DFT results

formula & space group & method & result \\
\hline
CaLa3 & R-3m, no. 166 & r2SCAN & ρλ figure of merit along the worst transport axis 24.1 ×10⁻¹⁶ Ω m² \\
Y7Cu3 & P63mc & r2SCAN & ρλ figure of merit along the worst transport axis 47.6 ×10⁻¹⁶ Ω m²; transport spin polarization Pt -15 % \\
Ba2ZnGa5 & Cmcm, no. 63 & r2SCAN & ρλ figure of merit along the worst transport axis 89.3 ×10⁻¹⁶ Ω m² \\
Pd3Au3Zn2 & P-62m, no. 189 & r2SCAN & ρλ figure of merit along the worst transport axis 12.7 ×10⁻¹⁶ Ω m² \\